compound  symmetry  lab value  functional  result
alpha-hexacelsian (barium aluminum silicate)  -  -  r2SCAN meta-GGA  wavenumber of the most intense Raman band 102 cm^-1; percentage contribution of the strongest mode to the total integrated Raman intensity 40; absolute Raman scattering efficiency of the strongest line 29 ×10⁻⁹ per cm per sr; Raman efficiency summed over all modes 73 ×10⁻⁹ per cm per sr; ⟨ε∞⟩ 2.49
zinc titanium nitride  No. 122  -  r2SCAN meta-GGA  wavenumber of the most intense Raman band 623 cm^-1; percentage contribution of the strongest mode to the total integrated Raman intensity 37; absolute Raman scattering efficiency of the strongest line 980 ×10⁻⁹ per cm per sr; Raman efficiency summed over all modes 2600 ×10⁻⁹ per cm per sr; ⟨ε∞⟩ 7.40
HgCd3S4  P-43m  -  r2SCAN+rVV10 and r2SCAN  wavenumber of the most intense Raman band 218 cm^-1; percentage contribution of the strongest mode to the total integrated Raman intensity 66; absolute Raman scattering efficiency of the strongest line 420 ×10⁻⁹ per cm per sr; Raman efficiency summed over all modes 640 ×10⁻⁹ per cm per sr; ⟨ε∞⟩ 6.26
Hg₂OCl  No. 15  -  r2SCAN meta-GGA  wavenumber of the most intense Raman band 153 cm^-1; percentage contribution of the strongest mode to the total integrated Raman intensity 30; absolute Raman scattering efficiency of the strongest line 1600 ×10⁻⁹ per cm per sr; Raman efficiency summed over all modes 5500 ×10⁻⁹ per cm per sr; ⟨ε∞⟩ 6.13
marcasite-type osmium ditelluride  -  -  r2SCAN meta-GGA  wavenumber of the most intense Raman band 155 cm^-1; percentage contribution of the strongest mode to the total integrated Raman intensity 75; absolute Raman scattering efficiency of the strongest line 21000 ×10⁻⁹ per cm per sr; Raman efficiency summed over all modes 28000 ×10⁻⁹ per cm per sr; ⟨ε∞⟩ 16.33
HfBe₅  No. 191  -  r2SCAN meta-GGA  wavenumber of the most intense Raman band 473 cm^-1
zinc monoxide  No. 186  ZnO (wurtzite, P63mc): electronic permittivity 3.75  r2SCAN meta-GGA  wavenumber of the most intense Raman band 404 cm^-1; ⟨ε∞⟩ 4.47
mullite-type Bi₂Al₄O₉  -  -  r2SCAN meta-GGA  wavenumber of the most intense Raman band 106 cm^-1; percentage contribution of the strongest mode to the total integrated Raman intensity 28; absolute Raman scattering efficiency of the strongest line 290 ×10⁻⁹ per cm per sr; Raman efficiency summed over all modes 1000 ×10⁻⁹ per cm per sr; ⟨ε∞⟩ 3.95
Cu₃NbTe₃Se  No. 160  -  r2SCAN+rVV10 and r2SCAN  wavenumber of the most intense Raman band 192 cm^-1; percentage contribution of the strongest mode to the total integrated Raman intensity 57; absolute Raman scattering efficiency of the strongest line 9900 ×10⁻⁹ per cm per sr; Raman efficiency summed over all modes 17000 ×10⁻⁹ per cm per sr; ⟨ε∞⟩ 8.87
Li3TaO4  Pmn21  -  r2SCAN meta-GGA  wavenumber of the most intense Raman band 840 cm^-1; percentage contribution of the strongest mode to the total integrated Raman intensity 35; absolute Raman scattering efficiency of the strongest line 59 ×10⁻⁹ per cm per sr; Raman efficiency summed over all modes 170 ×10⁻⁹ per cm per sr; ⟨ε∞⟩ 2.98
C15 NbCo₂  -  -  r2SCAN meta-GGA  wavenumber of the most intense Raman band 169 cm^-1
orthorhombic calcium hafnium oxide  -  -  r2SCAN meta-GGA  wavenumber of the most intense Raman band 446 cm^-1; percentage contribution of the strongest mode to the total integrated Raman intensity 17; absolute Raman scattering efficiency of the strongest line 30 ×10⁻⁹ per cm per sr; Raman efficiency summed over all modes 170 ×10⁻⁹ per cm per sr; ⟨ε∞⟩ 4.09